{"compound": "Nb2CS MAX phase", "system": "(0001) facet, outermost layer half a plane of S, subsurface Nb", "method": "r²SCAN", "surface energy σ [J m-2]": 1.0}